First-principles data

Task: estimate the DFT-PBE result for A15 SnTa3.
Answer: cell volume V (8 atoms) 150.6 Å³

Q: What does DFT-HSE06 give for Ca3As2P (space group P-62m)?
A: The unit cell volume is 307.3 Å³ and the number of atoms in the cell is 12.

Q: What does DFT-PBE give for Al3In4P7 (space group R3m)?
A: The volume of the unit cell (hexagonal axes, 42 atoms) is 1005 Å³ and the volume per atom is 23.92 Å³.

Q: What does DFT-r2SCAN give for NbNa5O5 (space group C2/c)?
A: The volume of the unit cell (Z = 4) is 610.7 Å³.

Task: estimate the CHGNet 0.3.0 (machine-learned potential) result for EuSi2 (space group I41/amd).
Answer: volume of the unit cell 250.1 Å³ and number of formula units Z 4

Task: estimate the SOGGA result for SnCu2Au (space group Amm2).
Answer: volume of the conventional unit cell 246.1 Å³, number of formula units Z 4 and volume per atom 15.38 Å³

Q: What does DFT-PBEsol give for Al2CuNi2Ir (space group P-4m2)?
A: The unit-cell volume (Z = 1) is 89.35 Å³.

Task: estimate the DFT-r2SCAN result for InAuYb (space group P-62m).
Answer: unit cell volume 206.4 Å³, number of formula units Z 3 and volume per atom 22.93 Å³

Q: What does r2SCAN+D4 give for HP2O2F3 (space group P-1)?
A: The unit cell volume (Z = 2) is 221.4 Å³ and the volume per atom is 13.84 Å³.

Q: What does r2SCAN+rVV10 give for Al2Zr3C4 (space group R-3m)?
A: The cell volume V (hexagonal axes, Z = 3) is 334.3 Å³.

Task: estimate the DFT-r2SCAN result for AlYSi (space group Cmcm).
Answer: conventional cell volume 234.8 Å³ and number of formula units Z 4

Task: estimate the PBEsol+D3 result for Cs2BaSrCl6 (space group P4/m).
Answer: volume of the unit cell 359.7 Å³ and number of formula units Z 1